First-principles data

With rev-vdW-DF2, we obtain for Mn2CrTe6 (C2/m) a cell volume of 454.9 Å³ and a number of formula units Z of 2.

With r²SCAN+rVV10, we obtain for tetragonal BaCaSb (P4/nmm) a cell volume (6 atoms) of 221.3 Å³.

With PET-OMat-S (machine-learned potential), we obtain for CsCaSbCl6 (P312) a cell volume (9 atoms) of 341.2 Å³.

Calculations on trigonal NiZnSn₂ (P3̄m1) with r²SCAN yield a cell volume of 76.19 Å³ and a number of atoms in the cell of 4.

Calculations on orthorhombic W₂Ru₅Ir (Amm2) with r²SCAN yield a cell volume (Z = 2) of 225.6 Å³.

Calculations on trigonal molybdenum sulfide selenide (P3̄m1) with r²SCAN+rVV10 yield a cell volume of 117.1 Å³, a number of formula units Z of 2 and a volume per atom of 19.52 Å³.

Calculations on tetragonal NbSn₂ (I4/mmm) with r²SCAN yield a cell volume of 124.5 Å³, a number of formula units Z of 2 and a volume per atom of 20.74 Å³.

With PET-OMat-S (machine-learned potential), we obtain for monoclinic GeSi₂N₄ (P2₁/m) a cell volume (14 atoms) of 158.0 Å³ and a volume per atom of 11.28 Å³.